{"formula": "Magnéli phase V9O17", "xc": "SevenNet-l3i5 (machine-learned potential)", "unit cell volume (52 atoms) [Å³]": 547.7}
{"formula": "bertrandite (Be4Si2O7(OH)2)", "xc": "HSE06+D3", "unit cell volume (Z = 4) [Å³]": 587.5}
{"formula": "Li2AlC", "sg": "R3m", "xc": "DFT-r2SCAN", "cell volume V (hexagonal axes, Z = 3) [Å³]": 191.0}
{"formula": "BaLaAl2O6", "sg": "P4/mmm", "xc": "DFT-r2SCAN", "volume of the conventional unit cell (Z = 1) [Å³]": 113.9}